{"compound": "CuGa2AsTe2", "space_group": "I-4m2", "method": "r²SCAN + SOC", "remark": "The undoped crystal's own electrons and holes change the coefficient by 10 μV/K or more up to 10¹⁹ per cm³ at 600 K and up to 10¹⁹ at 900 K, and the second set's often at heavier doping and lower temperature too. Those values, of which some even have their sign reversed, hang on the gap, and on giving electrons and holes the same relaxation time. r2SCAN usually makes a gap too narrow. HSE06 gives these bands a gap of 0.77 eV", "undoped conductivity over relaxation time (600 K) [×10¹⁸ per Ω m s]": 0.14, "undoped conductivity over relaxation time (900 K) [×10¹⁸ per Ω m s]": 0.88}
{"compound": "CsKCdCl4", "space_group": "P21/m", "method": "r²SCAN+rVV10", "hole mass (along b) [m_e]": 0.55, "hole mass (at 2° from [101]) [m_e]": 27}
{"compound": "Au7Ag2", "space_group": "P-31m", "method": "BEEF-vdW", "energy of formation [eV per atom]": -0.03}
{"compound": "ScZr2N3", "space_group": "Immm", "method": "r2SCAN", "shear modulus [GPa]": 173, "Young's modulus [GPa]": 421}
{"compound": "SnO2", "space_group": "Pbcn", "system": "for T = 300 K", "method": "r2SCAN", "lattice thermal conductivity [W/(m K)]": 20, "isotopically pure lattice thermal conductivity [W/(m K)]": 21, "lattice thermal conductivity in 100 nm grains [W/(m K)]": 9.9, "lattice thermal diffusivity [mm²/s]": 7.8, "isochoric heat capacity [MJ/(m³ K)]": 2.55, "heat capacity weighted anharmonic linewidth percent of frequency": 0.71, "observed": "SnO2 (P42/mnm): thermal conductivity 0.295 W/(cm K) (ceramic, 314.6 K, 98 wt% SnO2, bulk density 6.62 g/cm3)"}
{"compound": "ZnAl4S7", "space_group": "Pmn21", "system": "for T = 600 K", "method": "r²SCAN+rVV10", "lattice thermal conductivity within one 100 nm grain (a) [W/(m K)]": 1.1, "lattice thermal conductivity within one 100 nm grain (b) [W/(m K)]": 1.1, "lattice thermal conductivity within one 100 nm grain (c) [W/(m K)]": 1.6}
{"compound": "Be3ZnS3Te", "space_group": "Pm", "method": "TASK", "onset of strong absorption (10 per μm) [eV]": 4.836, "reflectance at 589 nm [%]": 16.27, "refractive index at 589 nm": 2.352, "extinction coefficient at 589 nm": 0.000, "refractive index at 193 nm": 3.186, "extinction coefficient at 193 nm": 1.094}
{"compound": "sulvanite Cu3NbS4", "space_group": "P-43m", "system": "Mn on Nb's site", "method": "r²SCAN with HSE06 band edges", "transition level above valence band (0/-1) [eV]": 1.78, "transition level below conduction band (0/-1) [eV]": 0.85, "transition level above valence band (-1/-2) [eV]": 2.52, "transition level below conduction band (-1/-2) [eV]": 0.11}
{"compound": "V(BF4)2", "space_group": "C2/m", "method": "r²SCAN+U+rVV10", "bulk over shear modulus": 1.90, "longitudinal sound speed [km/s]": 3.52, "transverse sound speed [km/s]": 1.96, "mean sound speed [km/s]": 2.18, "Debye temperature [K]": 288, "minimum lattice thermal conductivity [W/(m K)]": 0.81}
{"compound": "MgCO3", "space_group": "P321", "method": "r2SCAN", "electron Frohlich coupling": 3.44, "electron polaron binding [meV]": 272, "electron polaron mass [m_e]": 2.4, "hole Frohlich coupling": 6.97, "mean longitudinal polar phonon [meV]": 76}
{"compound": "ZrNiCuAl", "space_group": "P63mc", "method": "r2SCAN", "mean Bader charge (Zr) [e]": 1.60, "mean Bader charge (Ni) [e]": -1.78, "mean Bader charge (Cu) [e]": -1.25, "mean Bader charge (Al) [e]": 1.43}
{"compound": "Au2ZrSn", "space_group": "P4/mmm", "method": "r2SCAN", "mean interband ε2 from 800 to 2500 nm": 26}
{"compound": "Ba2Ta2O7", "space_group": "Cmcm", "system": "Sr substituting for Ba (12-fold site), 1 in 8", "method": "PBEsol", "substitution energy [eV]": -0.01}
{"compound": "YPt7Ge2", "space_group": "I4/mmm", "method": "r2SCAN", "volume [Å³ per atom]": 16.8}
{"compound": "YbNi3Ga2", "space_group": "P6/mmm", "method": "r2SCAN", "resistivity times mean free path along worst axis [×10⁻¹⁶ Ω m²]": 38.1, "spin polarisation of current [%]": 30}
{"compound": "Y2NbFeSi2", "space_group": "P-4m2", "method": "r2SCAN", "electrons per atom (filled shells, Y 4d)": 2.1, "band centre from the Fermi level (filled shells, Y 4d) [eV]": -1.89, "electrons per atom (filled shells, Nb 4d)": 4.4, "band centre from the Fermi level (filled shells, Nb 4d) [eV]": -2.17, "electrons per atom (filled shells, Fe 3d)": 6.6, "band centre from the Fermi level (filled shells, Fe 3d) [eV]": -2.68}
{"compound": "Ba2ZnN2(110)/Cu2O(110)", "method": "r²SCAN+rVV10", "work of separation [J/m²]": 1.87, "shortest distance across [Å]": 1.86, "interface dipole [eV]": -1.53}
{"compound": "wurtzite BeO", "space_group": "P63mc", "system": "at 2 GPa", "method": "PBEsol", "remark": "without LO-TO splitting", "top optical phonon [cm⁻¹]": 878, "observed": "BeO (bromellite, P63mc) at ambient pressure: highest zone-centre phonon 1097 cm⁻¹ (Raman)"}
{"compound": "C7H8N2O", "space_group": "C2/c", "method": "r²SCAN+rVV10", "calculated least direct gap [eV]": 3.37}
{"compound": "ordered Cs1.5Li0.5MgBr4", "space_group": "P-3m1", "method": "r²SCAN+rVV10", "energy above hull [meV/atom]": 51, "cohesive energy [eV/atom]": 3.24, "density [g/cm³]": 3.69}
{"compound": "Sc2ZrNiAu2Al3", "space_group": "Amm2", "method": "r2SCAN", "permittivity at 633 nm (ε1)": -0.16, "permittivity at 633 nm (ε2)": 20}
{"compound": "RhVO4(110) surface", "space_group": "Cmcm", "system": "outermost layer V, subsurface O", "method": "r2SCAN", "filled surface states above valence top [eV]": 0.66, "tensile surface stress averaged over directions [N/m]": 0.3}
{"compound": "DyNiSn", "space_group": "Pnma", "method": "r2SCAN", "field gradient Vzz (Ni) [×10²¹ V/m²]": 2.13, "field gradient's asymmetry (Ni)": 0.97, "quadrupole coupling size (Ni) [MHz]": 8.35, "highest NQR line (Ni) [MHz]": 4.79, "field gradient Vzz (Sn) [×10²¹ V/m²]": 10.1, "field gradient's asymmetry (Sn)": 0.09}
{"compound": "CsRbLaRuO6", "space_group": "F-43m", "method": "LDA", "density of states within about 0.2 eV of the Fermi level [states/eV per atom]": 0.542}